ScZn2Ga3 (Cmmm) by DFT-r2SCAN → ρλ figure of merit along the worst transport axis 13.3 ×10⁻¹⁶ Ω m²
Ca4MnF10 (R-3m) by r²SCAN+U → Bader volume averaged over Ca sites 11.2 Å^3, Bader volume averaged over Mn sites 10.2 Å^3, Bader volume averaged over F sites 14.0 Å^3
Na15SrIn4O9F11 (Pm) by DFT-r2SCAN → net spin moment 0.0 Bohr magnetons per atom
HfTeHI (R3m), free-standing 2D crystal, 3 layers by DFT (LDA) → energy of cleavage 0.4 J m⁻²
BaSrAs (P3m1) by r²SCAN+rVV10 → nearest-neighbour bond length d(Sr–As) 3.09 Å, nearest-neighbour bond length d(Ba–As) 3.21 Å
Hf0.9Be0.1O1.9/4H-SiC interface by r²SCAN with hybrid band edges (remark: a learned potential made the glass; this method failed a lab check: barrier for electrons) → electron barrier from 4H-SiC into Hf0.9Be0.1O1.9 0.792 eV
Ru6Al5P (Immm), (001) surface, 6.3 Å film by DFT-r2SCAN → ⟨dNN⟩ 2.493 Å, distance between the top and bottom atomic planes of the slab 4.484 Å, minimum nearest-neighbour distance 2.429 Å
RaPtH3 (I4/mmm) by r²SCAN+rVV10 → V/N 14 Å^3/atom
C28H20Br2HgN8O2 (P-1), Cl on O's site, in equilibrium with the phases into which the crystal would decompose by r²SCAN+rVV10 with HSE06 band edges (remark: further charges may be stable) → defect formation enthalpy with the Fermi energy at midgap 2.33 eV
YScGa4 (F-43m) by DFT-r2SCAN → computed VBM–CBM gap 0.0 eV
Ca2Ti3O8 (C2/m) by DFT-r2SCAN → B0 141 GPa
MgZnSeS (R3m), Cr_{Mg} by r²SCAN with HSE06 band edges → emission linewidth at 300 K for electron capture by the +1 charge state 0.38 eV
LaZn4 (Cmcm) by DFT-r2SCAN → ħΩ_p 3.8 eV, rms electron speed at EF 0.46 ×10⁶ m/s, Fermi-level density of states g(EF) summed over spin 0.51 per eV per atom, dimensionless electron–phonon coupling (EPC) strength λ 0.55, transport e-ph coupling strength (λtr) 0.58, phonon energy at which the cumulative transport electron-phonon coupling reaches half its total 10 meV
YPt5Ge2 (Immm) by DFT-r2SCAN → real part of the dielectric function at 633 nm 0.92, ε2 at 633 nm 24
La6MoO12 (R-3), at 600 K by DFT-r2SCAN → lattice thermal conductivity along the a axis within a single 100 nm grain 1.5 W/mK, lattice thermal conductivity κL of an individual 100 nm crystallite along the b axis 1.5 W/mK, intragranular κ_lat along the c axis (grain size 100 nm) 1.7 W/mK
UTeF (P-6m2) by DFT-r2SCAN → U 6d partial density of states at the Fermi level per eV per U atom 0.014, U 5f partial density of states at the Fermi level per eV per U atom 0.13, Te 5s partial density of states at the Fermi level per eV per Te atom 0.00, Te 5p partial density of states at the Fermi level per eV per Te atom 0.008, F 2p partial density of states at the Fermi level per eV per F atom 0.001
Pb4SnS3Se2 (Imm2), -1% biaxial strain in the (100) plane by rev-vdW-DF2 → strain energy Es 1.690 meV/atom, mean in-plane stress (negative in compression) -0.983 GPa
K2Ga4O7 (P-31m) by r²SCAN+rVV10 → net spin moment 0.0 Bohr magnetons per atom
melt-quenched amorphous La2O3, Va_{O}, mean over sites by DFT-HSE06 (remark: this method missed its lab check; a learned potential made the glass; only 5 of 11 sites gave a value) → vertical charge transition level above the VBM, charge +2 to +1 4.22 eV, +2 → +1 charge transition level below the conduction band bottom, atoms fixed in the relaxed structure of charge state +2 0.56 eV, vertical charge transition level above the VBM, charge -2 to -1 3.88 eV, -2 → -1 charge transition level below the conduction band bottom, atoms fixed in the relaxed structure of charge state -2 0.91 eV
CuSc7S5 (Cmcm) by DFT-r2SCAN → copper 3d occupation number per atom 9.7, DOS-weighted average of E − EF over occupied Cu 3d states -3.25 eV, scandium 3d occupation number per atom 2.0, DOS-weighted average of E − EF over occupied Sc 3d states -2.84 eV, sulfur 3p occupation number per atom 4.8, DOS-weighted average of E − EF over occupied S 3p states -5.59 eV
ScSbSe3 (P21/m), at 300 K by r²SCAN+rVV10 → frequency below which phonons contribute 50% of κL 32 cm-1, frequency below which phonons contribute 90% of κL 90 cm-1
Ni6AlGe (P4/mmm) by DFT-r2SCAN → real part of the dielectric function at 633 nm -9.5, ε2 at 633 nm 19
PbPa2O6 (P-3m1) by DFT-r2SCAN → energy above the ground-state hull 0.0 meV/atom, cohesive energy (E_coh) 6.94 eV/atom, crystallographic density Dx 9.88 g cm⁻³, SOC-corrected formation energy -3.294 eV/atom
Bi3ScS6(21-34) surface (R-3), Bi2S3-terminated, with S beneath by r²SCAN+rVV10 → surface formation energy 0.5 J m⁻²